hexagonal intermetallic Sc6RuSn2 [P-62m], 99Ru Mössbauer spectrum
functional: DFT (r2SCAN)
Ru Mössbauer isomer shift with respect to ruthenium metal: 0.29 mm/s
signed quadrupole coupling constant (QCC) of Ru: 0.64 mm/s
EFG tensor eigenvalue Vzz for Ru: 8.24 ×10²¹ V/m²
EFG asymmetry parameter η at the Ru site: 0.00

Zr6RuSn2 [P-62m], 99Ru Mössbauer spectrum
functional: DFT (r2SCAN)
Ru Mössbauer isomer shift with respect to ruthenium metal: 0.27 mm/s
signed quadrupole coupling constant (QCC) of Ru: 1.31 mm/s
EFG tensor eigenvalue Vzz for Ru: 16.9 ×10²¹ V/m²
EFG asymmetry parameter η at the Ru site: 0.00